Simulation summary

Mg4VO5 (space group R-3m, no. 166), bands: r2scan, kelvin: 600
functional: r2SCAN+DMFT on the frontier bands at 600 K, paramagnetic
lasting local moment by DMFT on the frontier bands: 3 μB

Ti3W3B4 (space group Amm2, no. 38)
functional: DFT (r2SCAN)
mean Bader charge (Ti): 1.27 e
mean Bader charge (W): 0.33 e
mean Bader charge (B): -1.20 e

VWMo2 (space group Fm-3m, no. 225)
functional: DFT (r2SCAN)
absorption of a small sphere in water (400 to 700 nm): 11 μm²/μm³
absorption of a small sphere in water (700 to 1350 nm): 3.9 μm²/μm³

cubic SrSe(100)/anti-K2NiF4-type Ca4P2O(001) interface
functional: r2SCAN+rVV10
work of separation: 1.27 J/m²
shortest distance across: 2.84 Å
interface dipole: 0.135 eV

BiGaGeO5 (space group C2/c, no. 15)
functional: DFT (r2SCAN)
energy above hull: 39 meV/atom
cohesive energy: 4.64 eV/atom
density: 7.33 g/cm³
formation energy with spin-orbit coupling: -1.672 eV/atom

Sr2SeS2 (space group C2/m, no. 12)
functional: PET-MAD-S 1.6 (machine-learned potential)
lowest optical phonon at the zone centre (negative if imaginary): -30.26 cm⁻¹

hexagonal strontium nickelate, at 6 GPa
functional: G0W0+BSE
energy of the lowest bright exciton: 3.534 eV
onset of strong absorption (10 per μm): 3.327 eV

ScPtSi (space group P-6m2, no. 187)
functional: DFT (r2SCAN)
nearest neighbours (Pt–Si): 2.45 Å
nearest neighbours (Sc–Si): 2.80 Å
nearest neighbours (Sc–Pt): 2.89 Å

ThCoC2 (space group Amm2, no. 38)
functional: DFT (r2SCAN)
density: 9.96 g/cm³
energy above competing phases: -35 meV/atom
cohesive energy: 6.80 eV/atom
states at Fermi level: 0.48 per eV per atom

La3Mg2Ni4 (space group C2/m, no. 12)
functional: DFT (r2SCAN)
states at the Fermi level: 0.53 per eV per atom

Sr3SnTe4 (space group P4/mmm, no. 123), mobile holes (h⁺)
functional: HSE06 + SOC
highest power factor over relaxation time (300 K): 28 ×10¹⁰ W/(m K² s)
highest power factor over relaxation time (600 K): 44 ×10¹⁰ W/(m K² s)
highest power factor over relaxation time (900 K): 56 ×10¹⁰ W/(m K² s)

CaMg5S6 (space group C2/m)
functional: DFT (r2SCAN)
strongest Raman line: 271 cm-1
strongest Raman line percent of area: 15
strongest Raman line efficiency: 5.4 ×10⁻⁹ per cm per sr
total Raman efficiency: 36 ×10⁻⁹ per cm per sr
mean electronic permittivity: 4.89